Computed values

| Formula | Symmetry | Theory | Optical dielectric constant (real part, 633 nm) | Absorptive part ε2 of the complex permittivity for 633 nm light |
|---|---|---|---|---|
| Zr10Zn3Bi3 | P-62m, #189 | r²SCAN | 1.2 | 21 |